1. YAuSb2 [P4/nmm]: DFT-r2SCAN color coordinate L* 80, a* 0.00, CIELAB b* (+ yellow, − blue) -2, CIELAB chroma C* 2
2. Ca3MgPd8 [R3m]: DFT-r2SCAN color coordinate L* 80, a* 1, CIELAB b* (+ yellow, − blue) 6, CIELAB chroma C* 6